Simulation summary

[GGA-PBEsol] Mo2SeTe3, neutral tellurium vacancy (site 2 of 3) in a sheet, 36-atom cell: thickness between the outermost atoms = 3.928 Å, average displacement of first-nearest-neighbor atoms away from the defect site = 0.066 Å, largest displacement magnitude among host-lattice atoms = 0.152 Å
[r²SCAN] ZrReS4, neutral Re-on-Zr antisite in a sheet, 36-atom cell: thickness between the outermost atoms = 3.376 Å, average displacement of first-nearest-neighbor atoms away from the defect site = -0.131 Å, largest displacement magnitude among host-lattice atoms = 0.321 Å